DFT results

SnH5C2PO3 in Cc, no. 9 by r²SCAN+rVV10 and r²SCAN => second-order elastic constant C11 46.7 GPa, second-order elastic constant C12 4.4 GPa, second-order elastic constant C13 17.5 GPa, second-order elastic constant C22 28.3 GPa, second-order elastic constant C23 8.2 GPa, second-order elastic constant C33 27.6 GPa
MnSO4·5H2O in P-1 by r²SCAN+U+rVV10 => second-order elastic constant C24 1.3 GPa, second-order elastic constant C25 -3.7 GPa, second-order elastic constant C26 -3.3 GPa, second-order elastic constant C34 -1.4 GPa, second-order elastic constant C35 -3.3 GPa, second-order elastic constant C36 -2.0 GPa
Mg2Si in Pnma by r²SCAN => second-order elastic constant C11 111 GPa, second-order elastic constant C12 25.7 GPa, second-order elastic constant C13 25.6 GPa, second-order elastic constant C22 124 GPa, second-order elastic constant C23 32.9 GPa, second-order elastic constant C33 139 GPa
Ti2SnN in P63/mmc by r²SCAN => second-order elastic constant C11 229 GPa, second-order elastic constant C12 78.8 GPa, second-order elastic constant C13 94.9 GPa, second-order elastic constant C33 279 GPa, second-order elastic constant C44 87.2 GPa
BaIrGa2 in P6_3/mmc, no. 194 by r²SCAN => second-order elastic constant C11 143 GPa, second-order elastic constant C12 84.9 GPa, second-order elastic constant C13 34.0 GPa, second-order elastic constant C33 107 GPa, second-order elastic constant C44 25.8 GPa
Ag4S2F3 in C2/c by r²SCAN => second-order elastic constant C46 -4.0 GPa
BaCuSnSb in Cmcm, no. 63 by r²SCAN+rVV10 => second-order elastic constant C11 76.8 GPa, second-order elastic constant C12 37.2 GPa, second-order elastic constant C13 41.8 GPa, second-order elastic constant C22 94.7 GPa, second-order elastic constant C23 35.8 GPa, second-order elastic constant C33 89.4 GPa
Sr6SbP3 in P21/m by r²SCAN+rVV10 => second-order elastic constant C46 0.0 GPa